DFT results

Zr4Fe2Ni2Bi3Sb (space group C2)
functional: HSE06
cell volume V: 463.9 Å³
number of formula units Z: 2
volume per atom: 19.33 Å³

hexagonal BaTcO<sub>3</sub>
functional: r2SCAN
cell volume V (Z = 6): 407.1 Å³

ordered WSnSe<sub>1.5</sub>Te<sub>2.5</sub> (space group P3m1, #156)
functional: rev-vdW-DF2
cell volume V (12 atoms): 318.3 Å³

Sc2WN4 (space group Fd-3m)
functional: r2SCAN
cell volume V: 681.5 Å³
number of formula units Z: 8
volume per atom: 12.17 Å³

CoNi2Cu (space group P4/mmm)
functional: r2SCAN
cell volume V (Z = 1): 43.72 Å³
volume per atom: 10.93 Å³

CsPbInCl6 (space group P312)
functional: MACE-MPA-0 (machine-learned potential)
cell volume V (9 atoms): 357.6 Å³
volume per atom: 39.74 Å³

WMoO<sub>5</sub> (space group Amm2, #38)
functional: PET-OMat-S (machine-learned potential)
cell volume V (Z = 2): 197.1 Å³

VZn<sub>3</sub>Ga<sub>3</sub> (space group R-3m, #166)
functional: r2SCAN
cell volume V (hexagonal axes): 326.3 Å³
number of atoms in the cell: 21
volume per atom: 15.54 Å³

BaZnCdGa<sub>2</sub> (space group Imm2, #44)
functional: LDA
cell volume V (Z = 2): 218.5 Å³

Ta<sub>8</sub>Ni (space group I4/mmm, #139)
functional: SevenNet-l3i5 (machine-learned potential)
cell volume V: 316.4 Å³
number of formula units Z: 2

Mg<sub>2</sub>Mn<sub>2</sub>Fe<sub>6</sub>As<sub>5</sub> (space group P4, #75)
functional: r2SCAN
cell volume V: 457.5 Å³
number of formula units Z: 2

ordered Mg<sub>0.25</sub>Zn<sub>0.75</sub>Se<sub>0.5</sub>Te<sub>0.5</sub> (space group P3m1, #156)
functional: AM05
cell volume V (16 atoms): 434.8 Å³
volume per atom: 27.18 Å³